DFT results

Task: estimate the HSE result for Ga4BPAs4 [Imm2].
Answer: conventional cell volume (20 atoms) 406.2 Å³

Q: What does GGA-PBEsol give for La2SeSO2 [Cmc21]?
A: The conventional cell volume (Z = 4) is 468.8 Å³.

Q: What does r2SCAN+U give for Co3Li5O8 [F222]?
A: The conventional cell volume (Z = 4) is 504.3 Å³ and the volume per atom is 7.880 Å³.

Task: estimate the r2SCAN+rVV10 result for C10H22Br2N2 [C2/c].
Answer: conventional cell volume 1316 Å³ and number of formula units Z 4

Q: What does PET-OMat-S (machine-learned potential) give for RhCoAs2 [P2_1/m]?
A: The conventional cell volume (Z = 2) is 117.8 Å³.

Task: estimate the r2SCAN+rVV10 result for Rb2CuTe2 [C2/m].
Answer: conventional cell volume (20 atoms) 716.6 Å³ and volume per atom 35.83 Å³

Task: estimate the DFT-LDA result for GaAlSb2 [R3m].
Answer: conventional cell volume (hexagonal axes) 339.7 Å³ and number of atoms in the cell 12

Q: What does DFT-LDA give for Ti2MoAl [Fm-3m]?
A: The conventional cell volume is 241.8 Å³ and the number of atoms in the cell is 16.

Task: estimate the HSE12 result for Bi2PbSrCs2 [P-4m2].
Answer: conventional cell volume (Z = 1) 287.3 Å³

Task: estimate the r2SCAN+D4 result for bismuth sulfide (Bi2S3) [R-3m].
Answer: conventional cell volume (hexagonal axes, Z = 3) 395.7 Å³

Q: What does r²SCAN give for ZrSc2O5 [Pnma]?
A: The conventional cell volume is 334.7 Å³, the number of formula units Z is 4 and the volume per atom is 10.46 Å³.

Q: What does MACE-MPA-0 (machine-learned potential) give for CdZnTe2 [R3m]?
A: The conventional cell volume (hexagonal axes) is 398.8 Å³ and the number of formula units Z is 3.

Task: estimate the SevenNet-0 (machine-learned potential) result for Hg2AsBr [P3m1].
Answer: conventional cell volume (Z = 1) 114.8 Å³

Q: What does r2SCAN+rVV10 give for YSbSe3 [Pnma]?
A: The conventional cell volume is 521.4 Å³ and the number of formula units Z is 4.

Q: What does HSE give for Cs2As2OF10 [P2_1/m]?
A: The conventional cell volume (30 atoms) is 564.0 Å³ and the volume per atom is 18.80 Å³.

Task: estimate the r2SCAN+rVV10 result for Zr2CI2 [P-3m1].
Answer: conventional cell volume 114.6 Å³ and number of formula units Z 1

Task: estimate the GGA-PBE result for Mg5In2 [C2/m].
Answer: conventional cell volume (28 atoms) 655.5 Å³

Q: What does r²SCAN give for Ni2ZrCsP2 [P-3m1]?
A: The conventional cell volume (Z = 1) is 117.7 Å³.

Q: What does r²SCAN give for rock-salt tin arsenide?
A: The conventional cell volume (8 atoms) is 189.9 Å³.

Task: estimate the r²SCAN result for silver chloride (AgCl) [P3m1].
Answer: conventional cell volume (Z = 10) 476.0 Å³

Q: What does SCAN give for Cd2Cs2O3 [P2_1/c]?
A: The conventional cell volume is 287.4 Å³ and the number of formula units Z is 2.

Q: What does Tersoff (force field) give for zinc oxide (ZnO)?
A: The conventional cell volume (Z = 2) is 47.17 Å³ and the volume per atom is 11.79 Å³.

Task: estimate the r²SCAN result for Co3Ra4O10 [P2_1/c].
Answer: conventional cell volume (34 atoms) 494.0 Å³

Task: estimate the r2SCAN+rVV10 result for IrKGe [P4/nmm].
Answer: conventional cell volume (6 atoms) 141.1 Å³ and volume per atom 23.51 Å³

Q: What does r2SCAN+rVV10 give for MnNi2Bi [Fm-3m]?
A: The conventional cell volume (Z = 4) is 234.7 Å³.

Q: What does r²SCAN give for Cu2RhO2F [C2/m]?
A: The conventional cell volume (Z = 4) is 293.3 Å³ and the volume per atom is 12.22 Å³.

Task: estimate the GFN1-xTB (tight binding) result for Mo2SSe3 [Imm2] (remark: doubtful: it relaxed to a cell whose proportions differ from the given one's by over 8%).
Answer: conventional cell volume 470.8 Å³ and number of atoms in the cell 24

Task: estimate the HSEsol result for perovskite bismuth indate [Pna2_1].
Answer: conventional cell volume 274.6 Å³ and number of atoms in the cell 20

Q: What does MACE-MPA-0 (machine-learned potential) give for NbTaLi2Se6 [R3]?
A: The conventional cell volume (hexagonal axes, 30 atoms) is 694.0 Å³.

Task: estimate the r²SCAN result for TaLa3Se3S4 [P6_3].
Answer: conventional cell volume (Z = 2) 589.4 Å³ and volume per atom 26.79 Å³

Q: What does GGA-PBE give for HfVN2 [P4/mmm] (remark: not the ground state)?
A: The conventional cell volume (4 atoms) is 42.16 Å³ and the volume per atom is 10.54 Å³.

Q: What does r2SCAN+U+rVV10 give for Cs3Mo2Cl9 [P-3m1]?
A: The conventional cell volume (14 atoms) is 401.2 Å³.